| Compound | Symmetry | Case | Method | Remark | Result |
|---|---|---|---|---|---|
| orthorhombic CaAu$_{5}$In$_{2}$ | Immm | - | r2SCAN | - | ΔE$_{f}$ -0.40 eV/atom |
| tetragonal PtRhCo$_{8}$ | P4/m | +3% isotropic strain within the (001) plane | MS1 | - | density of electronic states g(E) within roughly 0.2 eV on either side of the Fermi level 0.678 states/eV per atom; degree of spin polarisation around E$_{F}$ -53.27 %; maximum local spin moment 1.937 Bohr magnetons |
| orthorhombic dicadmium stannate | - | - | TM | - | calculated largest eigenvalue gap in the neighborhood of the Fermi level 0.637 eV; calculated energy gap between occupied and unoccupied states 0.637 eV |
| junction between SiGe (Ge content 25%) and SiGe (Ge content 53.125%), (001) orientation, at the in-plane lattice constant of Si | - | - | HSE06+SOC | - | conduction band offset of Si$_{0.46875}$Ge$_{0.53125}$ with respect to Si$_{0.75}$Ge$_{0.25}$ 0.111 eV; valence band offset of Si$_{0.75}$Ge$_{0.25}$ with respect to Si$_{0.46875}$Ge$_{0.53125}$ -0.288 eV; calculated band gap of Si$_{0.75}$Ge$_{0.25}$ 0.935 eV; calculated band gap of Si$_{0.46875}$Ge$_{0.53125}$ 0.758 eV |
| NbRuPtZn | I-4m2 | - | r2SCAN | - | average atomic basin volume of niobium from Bader analysis 12.3 Å³; average atomic basin volume of ruthenium from Bader analysis 16.8 Å³; average atomic basin volume of platinum from Bader analysis 19.3 Å³; average atomic basin volume of zinc from Bader analysis 11.3 Å³ |
| monolayer WSSe (Se side down) supported on CoSi$_{2}$(110) | - | - | r2SCAN+rVV10 with HSE06 band edges | this method failed a lab check: a barrier's change between two contacts, against spectra | n-type barrier height 1.01 eV; p-type barrier height 0.917 eV |
| Sc3Co4Si4 | Immm | - | PBEsol | - | density of electronic states g(E) within roughly 0.4 eV on either side of the Fermi level 0.730 states/eV per atom |
| orthorhombic ScPuS$_{3}$ | Pnma | - | r2SCAN | - | Pu-projected spin moment magnitude from a calculation with spin-orbit coupling 4.54 Bohr magnetons; net spin moment with SOC 4.84 μB per formula unit |
| NaLiY2F8 | Cmcm | holes | r2SCAN+SOC | The holes are so heavy that they may hop rather than move in bands, which the calculation assumes | thermopower at 900 K for a doping level of 1e+18 cm⁻³ 886 uV/K; thermopower at 900 K for a doping level of 1e+19 cm⁻³ 688 uV/K; thermopower at 900 K for a doping level of 1e+20 cm⁻³ 489 uV/K; thermopower at 900 K for a doping level of 1e+21 cm⁻³ 293 uV/K |
| Ba2SrAl2Si2 | Immm | - | r2SCAN | - | ⟨q$_{Bader}$⟩(Ba) 1.13 e; ⟨q$_{Bader}$⟩(Sr) 1.35 e; ⟨q$_{Bader}$⟩(Si) -2.24 e |
| monoclinic Ca$_{2}$Sn$_{3}$O$_{8}$ | C2/m | (110) slab, terminated by O over O and Ca, from the bulk band edges | HSE06 | - | surface ionization potential 7.66 eV |
| monoclinic Li$_{4}$FeO(PO$_{4}$)$_{2}$ | C2/m | - | r2SCAN+U | - | atomic volume 10.3 A^3/atom |
| wurtz-stannite Cu$_{2}$CdSiS$_{4}$(110)/hexagonal ZnO(10-10) interface | - | - | r2SCAN+rVV10 | - | separation work 0.66 J/m^2; minimum distance across the interface d$_{min}$ 1.85 Å; interface dipole barrier -0.19 eV |
| triclinic K$_{2}$CuCoCl$_{6}$ | P-1 | - | r2SCAN+U | - | distance between the nearest copper and chlorine atoms 2.29 Å; distance between the nearest cobalt and chlorine atoms 2.36 Å; distance between the nearest potassium and chlorine atoms 3.22 Å |
| tetragonal Co$_{4}$MnAlGa$_{2}$ | P4/mmm | - | r2SCAN | - | calculated energy band gap 0.00 eV |
| ThRh2Ga | P63/mmc | - | r2SCAN | - | ρλ along the worst axis 18.9 ×10⁻¹⁶ Ω m² |
| tetragonal CuRu$_{2}$O$_{6}$ | P4$_{2}$/mnm | - | r2SCAN | - | calculated energy band gap 0.00 eV |
| triclinic MgFeSn$_{2}$O$_{6}$ | P1 | - | r2SCAN+U | - | max. phonon frequency 664 cm^-1; frequency of the uppermost LO branch as q → 0 659 cm^-1; phonon band center 362 cm^-1; first-moment Debye temperature 694 K; widest phononic band gap 0 cm^-1; zero-point energy (ZPE) 67.3 meV/atom |
| Cs2PO3F | Pnma | - | r2SCAN | - | ratio of bulk modulus to shear modulus 2.44; compressional wave velocity 3.14 km s⁻¹; transverse elastic wave velocity v$_{t}$ 1.62 km s⁻¹; average acoustic velocity 1.81 km s⁻¹; Debye characteristic temperature 195 K; κ$_{ph}$,min 0.47 W/(m·K) |
| Ti3Te2 | I4/mmm | - | r2SCAN+rVV10 | - | atomic volume 22.1 A^3/atom |
| triclinic C$_{13}$H$_{13}$ClN$_{2}$O | P-1 | - | r2SCAN+rVV10 | - | electron mass 2° off the a-axis 2.5 m_e; electron effective mass along a direction 5° from [01−1] 8.3 m_e; electron effective mass along a direction 20° from [111] 14 m_e |
| rhombohedral Pd$_{12}$Cu$_{6}$Ge | R-3 | - | r2SCAN | - | n(Pd 4d) per atom summed over filled states 9.4; normalized first moment of the occupied Pd 4d projected density of states about E$_{F}$ -2.70 eV; n(Cu 3d) per atom summed over filled states 9.8; normalized first moment of the occupied Cu 3d projected density of states about E$_{F}$ -2.16 eV; n(Ge 4s) per atom summed over filled states 1.4; normalized first moment of the occupied Ge 4s projected density of states about E$_{F}$ -9.28 eV |
| Sc5ZrIn6 | Immm | (100) surface, ending in Sc5ZrIn6 over Sc5ZrIn6 | r2SCAN | - | surface relaxation Δz of the outer Sc atoms (relative to the slab center, outward positive) 0.04 Å; surface relaxation Δz of the outer In atoms (relative to the slab center, outward positive) 0.04 Å; surface relaxation Δz of the outer Zr atoms (relative to the slab center, outward positive) -0.07 Å |
| Y3Pt4Ge2 | C2/m | - | r2SCAN | - | ρλ along the worst axis 29.9 ×10⁻¹⁶ Ω m² |
| V3Zn2N | P4132 | - | r2SCAN | - | ⟨q$_{Bader}$⟩(V) 0.96 e; ⟨q$_{Bader}$⟩(Zn) -0.56 e; ⟨q$_{Bader}$⟩(N) -1.75 e |
| YPtBi | F-43m | gap: HSE06, wavelength: 365, period: 100, width: 30, height: 150 | PBEsol, with independent particles | - | 365 nm refractive index (RI) of the film 3.09; imaginary refractive index k of the film at 365 nm 1.78 |
| Sr2CaBi2Cu2O8 | I4/mmm | - | r2SCAN+rVV10 | - | D(E$_{F}$) with spin-orbit interaction 0.11 per eV per atom |
| orthorhombic YNi$_{2}$Sn | Pmma | - | r2SCAN | - | atomic volume 17.9 A^3/atom |
| PbHfSiO5 | C2/c | -1.5% biaxial strain in the (100) plane | r2SCAN | doubtful | electron effective mass 1.40 m_e |
| monoclinic BaN$_{3}$Cl | P2$_{1}$/m | (010) slab, 8.9 Å slab | HISS | - | calculated energy band gap 5.90 eV |
| tetragonal dipotassium hexachlororhenate | P4/mnc | - | r2SCAN+rVV10 | - | net magnetic moment μ 0.00 Bohr magnetons per atom |
| tetragonal LaSc$_{4}$In$_{5}$ | P4/mmm | - | r2SCAN | - | n(In 5s) per atom summed over filled states 1.2; normalized first moment of the occupied In 5s projected density of states about E$_{F}$ -5.94 eV; n(In 5p) per atom summed over filled states 2.3; normalized first moment of the occupied In 5p projected density of states about E$_{F}$ -2.49 eV |